[r2SCAN+rVV10] Rb₂PbO₂ in P1̄, No. 2: mean electron mass = 0.81 electron masses